First-principles data

formula & symmetry & method & result \\
\hline
trigonal Ni2MnSr3O9 & P-3m1 & PET-OMat-S (machine-learned potential) & volume of the conventional unit cell (15 atoms) 179.1 Å³ \\
MoWCr2Si8 & P-1 & PBEsol & volume of the conventional unit cell (12 atoms) 150.2 Å³ \\
SrCaPb & Pnma & PBEsol & volume of the conventional unit cell (Z = 4) 416.1 Å³; volume per atom 34.67 Å³ \\
triclinic ClOF3 & P-1 & r2SCAN+rVV10 & volume of the conventional unit cell 142.1 Å³; number of formula units Z 2 \\